Simulation summary

vdW-DF2 run on In3AlP2As2 in Fmm2 finished: cell volume = 906.5 Å³, number of formula units Z = 4
HISS+SOC run on TaZn2Al intermetallic in P4/mmm finished: cell volume V = 59.93 Å³, number of formula units Z = 1
GGA-PBE run on cubic CdS in F-43m finished: unit-cell volume = 207.3 Å³, number of atoms in the cell = 8
rVV10 run on LiTl intermetallic in Fd-3m finished: unit cell volume = 375.0 Å³, number of atoms in the cell = 16
PET-MAD-S 1.6 (machine-learned potential) run on LuCuCdAs2 in P3m1 finished: unit cell volume = 107.5 Å³, number of atoms in the cell = 5, volume per atom = 21.50 Å³
PBE0 run on delta-AuSn in P6_3/mmc finished: cell volume V = 92.56 Å³, number of formula units Z = 2
r²SCAN run on Ti2CuSi (titanium copper silicide) in Cmcm finished: unit cell volume = 232.2 Å³, number of atoms in the cell = 16, volume per atom = 14.51 Å³
GGA-PBEsol run on rock-salt PbSe in Fm-3m finished: unit-cell volume (8 atoms) = 227.4 Å³
HSE run on Cd6Zn2Se5Te3 in P3m1 finished: conventional cell volume = 476.5 Å³, number of atoms in the cell = 16
GGA-PBE run on Sc2Co2Ni in Cmce finished: unit cell volume (20 atoms) = 302.2 Å³, volume per atom = 15.11 Å³
GGA-PBEsol run on LaAg2SnGe in I4mm finished: unit cell volume = 219.6 Å³, number of atoms in the cell = 10
HSEsol run on Sr8ZnIn14GeSe16S16 in Pm finished: unit-cell volume (56 atoms) = 1491 Å³